Computed values

Q: What does r2SCAN give for the Ti-Nb-Al compound Ti3NbAl2 in P-3m1, #164?
A: The unit-cell volume is 99.36 Å³ and the number of atoms in the cell is 6.

Q: What does PET-OMAD-S (machine-learned potential) give for the magnesium hafnium titanium oxide Mg2HfTiO6 in Fm-3m, #225?
A: The unit cell volume is 481.3 Å³ and the number of formula units Z is 4.